We ran PBEsol on Ag substituting for Ge in L12 Ni3Ge (space group Pm-3m) (1 in 8) and found that its substitution energy E_sub is 2.66 eV.